Computed values

With r2SCAN+rVV10, we obtain for BiIn3Te4 in Immm, orthorhombic a unit cell volume (Z = 2) of 495.5 Å³ and a volume per atom of 30.97 Å³.
With r2SCAN+rVV10, we obtain for FeGeTe3 in C2/m, monoclinic a unit cell volume (20 atoms) of 558.0 Å³.
With PBEsol, we obtain for Nb2Ta in P4/mmm, tetragonal a unit cell volume (6 atoms) of 105.4 Å³ and a volume per atom of 17.56 Å³.
Calculations on Ge2HfSi2V in F222, orthorhombic with SevenNet-0 (machine-learned potential) yield a unit cell volume of 369.3 Å³ and a number of atoms in the cell of 24.